DFT results

| formula | symmetry | case | functional | a-axis lattice thermal conductivity of a single 100 nm grain [W/m·K] | lattice thermal conductivity along the b axis within a single 100 nm grain [W/m·K] | intragrain lattice thermal conductivity along c for a grain size of 100 nm [W/m·K] |
|---|---|---|---|---|---|---|
| In2TeO6 (indium tellurate) | No. 150 | at 300 K | r²SCAN | 4.1 | 4.1 | 4.8 |
| FeCrTeO6 | No. 102 | at 300 K | r2SCAN+U | 12 | 12 | 12 |